{"formula": "Ta(110)/MnP-type NiSi(011)", "xc": "r²SCAN+rVV10", "remark": "this method failed its lab check", "work of separation [J/m²]": 3.97, "work of adhesion (at most twice the metal's surface energy) [J/m²]": 3.97, "contact angle [degrees]": 67}
{"formula": "Ga(010)/Ta-ended TaN(0001) (ε-TaN type)", "xc": "r²SCAN+rVV10", "work of separation [J/m²]": 4.31, "work of adhesion (at most twice the metal's surface energy) [J/m²]": 2.64, "contact angle [degrees]": 0, "spacing [Å]": 1.85}